## Ca3Ga2O12SiSn2 (I41/acd, tetragonal), at T = 300 K
r2SCAN results
lattice thermal conductivity: 6.1 W/(m K)
isotope-pure lattice thermal conductivity (LTC): 6.1 W/(m K)
lattice thermal conductivity of a polycrystal with 100 nm grains: 3.8 W/(m K)
thermal diffusivity α (lattice only): 2.4 mm²/s
isochoric volumetric heat capacity: 2.53 MJ/(m³ K)
Cv-weighted anharmonic phonon linewidth as % of frequency: 1.2

## AuHfIrSc (P4mm, tetragonal)
r2SCAN results
remark: elastically unstable
C11: 117 GPa
C12: 150 GPa
C13: 144 GPa
C33: 191 GPa
C44: 69.7 GPa
C66: 57.4 GPa

## AlCdSbTe (R3m, rhombohedral)
HSE06 + spin-orbit coupling results
intrinsic Seebeck coefficient at 900 K: -492 μV K⁻¹

## InMoO4 (Cmmm, orthorhombic)
r2SCAN+U results
phonon mean free path at 50% cumulative lattice thermal conductivity at 300 K (BTE, r2SCAN+U): 19.4 nm
four-phonon contribution to the total scattering rate of heat-carrying phonons at 300 K (BTE, r2SCAN+U): 10.2 %

## P-43m Cu3TaSe4(100) on Cmc21 SrBi2Ta2O9(100)
r2SCAN+rVV10 with HSE06 band edges results
valence band offset of Cu3TaSe4 with respect to SrBi2Ta2O9: 2.77 eV
conduction band offset of Cu3TaSe4 with respect to SrBi2Ta2O9: 1.43 eV

## CsO6SbTe (0001) surface (P312, trigonal)
r2SCAN results
specific surface energy: 0.31 J/m^2

## LiNbO3-type ZnGeO3 (R3c), -1% uniaxial strain along [11-20]
PBEsol results
strain energy per atom: 0.916 meV atom⁻¹
σ_uniaxial (tensile > 0): -3.066 GPa

## NSc2 (10-17) surface (R-3m, rhombohedral)
r2SCAN results
specific surface energy: 1.48 J/m^2

## AuCa2In8 (P4/mmm, tetragonal)
r2SCAN results
average volume per atom: 25.2 Å³/atom

## Ca2Cs3F7 (I4/mmm, tetragonal)
HSE06 results
calculated smallest direct band-gap energy Eg,dir: 8.47 eV
calculated band gap with SOC: 8.34 eV

## CuGaSnTe4 (I-4, tetragonal), temperature: 300
r2SCAN results
phonon thermal conductivity along the c axis at 300 K from r2SCAN Boltzmann transport calculations: 4.06 W/(m K)

## NaLa2RhO6 (P21/c)
r2SCAN results
NN Rh–O separation: 1.92 Å
NN Na–O separation: 2.23 Å
NN La–O separation: 2.38 Å